A15 Nb3Sn (Pm-3n), +2% uniaxial strain along [111], other dimensions held
functional: MACE-MPA-0 (machine-learned potential)
remark: without LO-TO splitting
top zone-centre optical mode: 137 cm^-1

CoMn2Ge (P4/mmm, #123)
functional: DFT (r2SCAN)
number of electrons in occupied 4p states per Ge atom: 3.4
Ge 4p-band center vs. EF (occupied states): -4.41 eV

Pt4Co4Ga (I4/mmm)
functional: DFT (r2SCAN)
volume per atom: 13 Å³/atom

Al3Ti5N (P63/mcm, #193)
functional: DFT (r2SCAN)
theoretical density: 4.12 g cm⁻³
formation energy with respect to competing phases: 100 meV atom⁻¹
cohesive energy Ec: 5.03 eV/atom
total DOS at the Fermi energy: 0.65 per eV per atom

NdHg (110) with a HfN (100) overlayer
functional: r²SCAN+rVV10
work of separation: 1.92 J m-2
shortest distance across the interface: 2.75 Å
contact potential difference V_CPD: -1.26 eV

BiNaK2Br6 (P21/c, #14)
functional: r²SCAN+rVV10
calculated bandgap energy: 3.8 eV

Zn3Li4 (P6/mmm, #191)
functional: WC
remark: without LO-TO splitting
top zone-centre optical mode: 531 cm^-1

L12 Ru3Nb
functional: DFT (r2SCAN)
theoretical density: 11.33 g cm⁻³
formation energy with respect to competing phases: 46 meV atom⁻¹
cohesive energy Ec: 6.48 eV/atom
total DOS at the Fermi energy: 1.03 per eV per atom

MgTi2FeIr2Al2 (P-4m2)
functional: DFT (r2SCAN)
remark: metallic, and in good metals electrons carry most of the heat
bulk-to-shear modulus ratio: 1.93
speed of sound (longitudinal): 5.58 km s⁻¹
speed of sound (transverse waves): 3.09 km s⁻¹
vm: 3.44 km s⁻¹
Debye temp.: 421 K
lower limit of lattice thermal conductivity: 1.1 W m-1 K-1

amorphous tantalum silicon titanium gallium oxide (Ta0.68Si0.13Ti0.13Ga0.06O2.31)
functional: r²SCAN+rVV10
remark: a learned potential made the glass
density (d): 6.299 g cm⁻³
elastic modulus (E): 84.804 GPa
mean cation coordination number: 5.282
bond length (mean): 1.912 Å
energy of formation ΔEf: -2.990 eV/atom

Zn2MnBa2As2O2 (I4/mmm, #139), +0.5% biaxial strain parallel to (001)
functional: DFT-PBEsol
frequency of the lowest Γ-point optical mode (negative values denote imaginary frequencies): 60.76 cm^-1

ZnNbTa2 (P4/mmm, #123)
functional: DFT (r2SCAN)
number of electrons in occupied 5d states per Ta atom: 4.1
Ta 5d-band center vs. EF (occupied states): -1.91 eV
number of electrons in occupied 4d states per Nb atom: 4.5
Nb 4d-band center vs. EF (occupied states): -1.89 eV
number of electrons in occupied 3d states per Zn atom: 9.9
Zn 3d-band center vs. EF (occupied states): -7.24 eV